Computed values

We ran HSEsol on CsYTe$_{3}$O$_{8}$ (space group R-3) and found that its cell volume (hexagonal axes, Z = 6) is 1307 Å³. We ran r2SCAN+rVV10 on SrOsO5 (space group P21/c) and found that its cell volume (Z = 4) is 444.6 Å³ and its volume per atom is 15.88 Å³. When NiCu7 (space group C2/m) is calculated with PBEsol, the cell volume is 180.4 Å³ and the number of atoms in the cell is 16. When CaAuSb (space group P63mc) is calculated with r2SCAN+rVV10, the cell volume (Z = 2) is 146.3 Å³. We ran MACE-MPA-0 (machine-learned potential) on NiAs-type NiBi and found that its cell volume (Z = 2) is 79.76 Å³. We ran r2SCAN on double perovskite Sr$_{2}$GdRuO$_{6}$ and found that its cell volume (20 atoms) is 278.4 Å³. When Fe$_{2}$OsBr$_{8}$ (space group C2/m) is calculated with r2SCAN+U+rVV10, the cell volume is 641.5 Å³ and the number of formula units Z is 2. When B$_{5}$PAs$_{2}$Sb$_{2}$ (space group Imm2) is calculated with r2SCAN, the cell volume is 298.6 Å³ and the number of formula units Z is 2. When Fe$_{6}$BSi$_{2}$ (space group P-62m) is calculated with PBEsol, the cell volume is 93.43 Å³ and the number of atoms in the cell is 9. When spinel MnO$_{2}$ is calculated with PBEsol, the cell volume (48 atoms) is 513.6 Å³ and the volume per atom is 10.70 Å³. When ZrSbAs (space group C2/m) is calculated with r2SCAN+rVV10, the cell volume (Z = 4) is 266.9 Å³. We ran PBEsol on CrFe$_{2}$Rh (space group I4/mmm) (remark: doubtful) and found that its cell volume (8 atoms) is 94.45 Å³ and its volume per atom is 11.81 Å³. We ran HSE06 on FeNiAl$_{2}$ (space group P4/mmm) and found that its cell volume (4 atoms) is 46.02 Å³. We ran r2SCAN on PdV2O6 (space group C2/m) and found that its cell volume is 200.3 Å³ and its number of formula units Z is 2. We ran r2SCAN on MoAs$_{4}$ (space group C2/c) and found that its cell volume (Z = 4) is 395.8 Å³ and its volume per atom is 19.79 Å³. When BaZnGe (space group Cmcm) is calculated with r2SCAN+rVV10, the cell volume is 325.8 Å³ and the number of formula units Z is 4. When GaAl$_{3}$Sb$_{4}$ (space group P-43m) is calculated with r2SCAN+rVV10, the cell volume is 232.2 Å³ and the number of atoms in the cell is 8. We ran PBE+D3(BJ) on In2TeSe (space group Cm) and found that its cell volume (16 atoms) is 518.5 Å³. We ran r2SCAN on Ba$_{3}$CoH$_{5}$ (space group I4/mcm) and found that its cell volume is 635.0 Å³ and its number of formula units Z is 4. We ran PBEsol on Li$_{5}$NCl$_{2}$ (space group Immm) and found that its cell volume is 241.2 Å³ and its number of formula units Z is 2. We ran r2SCAN+D3(BJ)-ATM+SOC on tetragonal Nb$_{4}$N$_{3}$ and found that its cell volume is 165.4 Å³ and its number of atoms in the cell is 14. We ran PBE on Fe2Pt3Mn3 (space group P-4m2) (remark: not the ground state) and found that its cell volume is 114.0 Å³ and its number of atoms in the cell is 8. We ran HSE06 on HfZr2Pt2NiAl3 (space group Amm2) and found that its cell volume is 305.0 Å³ and its number of atoms in the cell is 18. When GaGe2 (space group Pmma) is calculated with r2SCAN, the cell volume is 257.9 Å³ and the number of formula units Z is 4. We ran r2SCAN+rVV10 on the platinum rhodium selenide PtRhSe₄ (space group P2/m, No. 10) and found that its cell volume (6 atoms) is 119.4 Å³. We ran r2SCAN on MgZrZnAl (space group Pmmm) and found that its cell volume is 72.16 Å³ and its number of formula units Z is 1. When BaLi$_{4}$As$_{2}$ (space group R-3m) is calculated with PBEsol, the cell volume (hexagonal axes, Z = 3) is 427.9 Å³. We ran PBEsol on AlGaP$_{2}$ (space group Cm) and found that its cell volume is 486.6 Å³ and its number of atoms in the cell is 24. When CaRu$_{2}$SiP (space group I4mm) is calculated with r2SCAN, the cell volume (Z = 2) is 163.4 Å³ and the volume per atom is 16.34 Å³. We ran r2SCAN on AlB (space group R3m) and found that its cell volume (hexagonal axes) is 133.2 Å³ and its number of atoms in the cell is 12. When Hf$_{3}$CoRu$_{2}$B$_{3}$ (space group Amm2) is calculated with SevenNet-0 (machine-learned potential), the cell volume (18 atoms) is 228.4 Å³. When SrCd3Ga2 (space group P6/mmm) is calculated with PET-OMat-S (machine-learned potential) (remark: doubtful: it relaxed to a cell whose proportions differ from the given one's by over 8%), the cell volume is 150.3 Å³ and the number of formula units Z is 1.